Cu₃SbSe₄ in I-42m by HISS => volume of the conventional unit cell 363.0 Å³, number of atoms in the cell 16
CuGaS₂ (copper gallium sulfide) in Pna2₁ by DFT-r2SCAN => volume of the conventional unit cell 297.8 Å³, number of formula units Z 4
ZrTe2 in P63mc by r2SCAN+D3(BJ) => cell volume 189.0 Å³, number of atoms in the cell 6
AuRuTa in I4mm by DFT-PBEsol => unit cell volume 96.28 Å³, number of formula units Z 2
AuGa₃ in Pm-3n by SevenNet-l3i5 (machine-learned potential) => unit cell volume 149.2 Å³, number of formula units Z 2
B₄CrV in P6/mmm by DFT-r2SCAN => unit-cell volume 47.16 Å³, number of formula units Z 1
Y3RhAl3Ge2 in P-62m by DFT-r2SCAN => cell volume V (9 atoms) 176.9 Å³
LiSrAlF₆ (LiSAF) in P-31c by DFT-r2SCAN => cell volume V (18 atoms) 228.2 Å³
B₅Sc₂Ti in Cmcm by DFT-PBE => cell volume V (32 atoms) 325.8 Å³
Au₄Bi₄SiSn in Pm by DFT-r2SCAN => conventional cell volume 263.0 Å³, number of formula units Z 1
Ir12Co2Ni in I4/m by DFT-r2SCAN => unit cell volume 411.1 Å³, number of formula units Z 2
C₉Ga₆KO₆Ti₁₈ in P-31m by DFT-r2SCAN => volume of the unit cell (40 atoms) 535.6 Å³
Ag₂Cl₄Hg in I-42m by r2SCAN+rVV10 => unit cell volume 367.6 Å³, number of atoms in the cell 14
AgGa₂Zr in P4/mmm by DFT-HSE06 => conventional cell volume 70.52 Å³, number of atoms in the cell 4
BaPd₂S₄ in P2₁/m by DFT-HSE06 => unit cell volume (14 atoms) 315.0 Å³, volume per atom 22.50 Å³
BaIn₂Sr in R3m by SOGGA => cell volume V (hexagonal axes) 439.3 Å³, number of atoms in the cell 12, volume per atom 36.61 Å³
CdNbOF₅·4H₂O in P2₁ by r2SCAN+U+rVV10 => unit cell volume (40 atoms) 409.2 Å³, volume per atom 10.23 Å³
BaS₂Sn in P2₁/c by B3LYP => volume of the conventional unit cell (16 atoms) 518.6 Å³
Cl₅K₂OW in I4mm by r2SCAN+U+rVV10 => volume of the conventional unit cell (Z = 2) 445.7 Å³, volume per atom 24.76 Å³
As₂Ga₂InSb in P3m1 by PET-OMat-S (machine-learned potential) => unit cell volume (6 atoms) 167.4 Å³
D022 NbPd3 in I4/mmm by PBE+rVV10L => unit cell volume (8 atoms) 123.1 Å³
GePt₄Rh₂Si in Cm by DFT-r2SCAN => volume of the unit cell 232.8 Å³, number of formula units Z 2
Si₂Ta₃ in P4/mbm by DFT-r2SCAN => cell volume 156.0 Å³, number of atoms in the cell 10
As₃GaIn₃Sb in R3m by DFT-PBEsol => cell volume (hexagonal axes) 678.6 Å³, number of atoms in the cell 24